Simulation summary

formula, symmetry, case, functional, remark, result, expt.
Co7 Mo3 W3, "R3m, rhombohedral", "uniaxial ε_[0001] = +3%, ε_⊥ = 0", GGA-PBE, -, electronic DOS in a window of about ±0.4 eV centered on the Fermi energy 1.187 states/eV per atom; spin polarization near the Fermi level -5.39 %; largest atomic spin magnetic moment 0.955 μB, -
body-centered cubic Ba, -, -, GGA-PBEsol, -, "electronic DOS in a window of about ±0.4 eV centered on the Fermi energy 1.405 states/eV per atom; Drude ħω_p (rms average over x, y and z) 3.054 eV; directionally averaged resistivity–mean free path product 22.44 10⁻¹⁶ Ω m²", -
Al1 B2, "P6/mmm, hexagonal", -, GGA-PBEsol, -, electronic DOS in a window of about ±0.4 eV centered on the Fermi energy 0.123 states/eV per atom; G_VRH 123.9 GPa; E_Hill 305.0 GPa; c11 563.7 GPa; c12 97.87 GPa; c13 6.62 GPa, Young's modulus 412 GPa
Hf1 N2 Zr1, "P4/nmm, tetragonal", -, GGA-PBEsol, -, electronic DOS in a window of about ±0.4 eV centered on the Fermi energy 0.304 states/eV per atom, -
Ga, "Cmce, orthorhombic", -, WC, -, electronic DOS in a window of about ±0.4 eV centered on the Fermi energy 0.235 states/eV per atom, -
Au3Cu3Sn5Bi, P3m1, -, GGA-PBEsol, -, electronic DOS in a window of about ±0.4 eV centered on the Fermi energy 0.358 states/eV per atom, -
antiperovskite Sc3InC, -, -, r²SCAN, "doubtful: the average over energy may be far from the value at the Fermi level itself, and can even change the other way", electronic DOS in a window of about ±0.4 eV centered on the Fermi energy 0.202 states/eV per atom, -
L12 TaIr3, "Pm-3m, cubic", -, SCAN, -, electronic DOS in a window of about ±0.4 eV centered on the Fermi energy 0.331 states/eV per atom, -
Ti4CN3, Pmmm, "Cl substituting for N (site 2 of 2), 8.33% Cl", DFT-LDA, -, electronic DOS in a window of about ±0.4 eV centered on the Fermi energy 0.391 states/eV per atom, -
Au1 Lu1 Sn1, "P63mc, hexagonal", -, optB88-vdW, -, electronic DOS in a window of about ±0.4 eV centered on the Fermi energy 0.173 states/eV per atom, -
Mo1 Nb1 P3 Ta1, "R3, rhombohedral", "Te_P, substitution level 1/12", revPBE, -, electronic DOS in a window of about ±0.4 eV centered on the Fermi energy 0.420 states/eV per atom, -
NiOs3Al4, Im-3m, -, WC, -, electronic DOS in a window of about ±0.4 eV centered on the Fermi energy 0.615 states/eV per atom, -